{"formula": "beta-TeO2(010)", "case": "outermost layer O, subsurface Te, O and O", "xc": "r2SCAN+rVV10", "calculated gap at face [eV]": 2.89}
{"formula": "AgBF4(210)", "sg": "Pnma", "case": "outermost layer F, subsurface F, F and AgBF", "xc": "r2SCAN meta-GGA", "calculated gap at face [eV]": 3.70}
{"formula": "Ba8Ni6N7(010)", "sg": "C2/c", "case": "outermost layer 2 Ba, subsurface 2 N", "xc": "r2SCAN meta-GGA", "calculated gap at face [eV]": 0.00}
{"formula": "MnSc2TeO8(112)", "sg": "Cmmm", "case": "outermost layer 4 O, subsurface MnSc2Te", "xc": "r2SCAN+U", "calculated gap at face [eV]": 0.64}